Computed values

When Li2 Pd3 Pt1 (C2/m) is calculated with the bands' velocities (r²SCAN, with PBEsol's spin-orbit correction), the bare plasma frequency from the r2SCAN functional, after any correction for spin-orbit effects is 4.66 eV.